Calculated properties

When Ga2AlAs3 (I-4m2, no. 119) is calculated with MACE-MPA-0 (machine-learned potential), the volume of the unit cell is 282.6 Å³ and the number of formula units Z is 2.
When Cs2ZrPAs (Immm, no. 71) is calculated with SevenNet-l3i5 (machine-learned potential) (remark: doubtful: it relaxed to a cell whose proportions differ from the given one's by over 8%), the unit cell volume is 442.4 Å³ and the number of formula units Z is 2.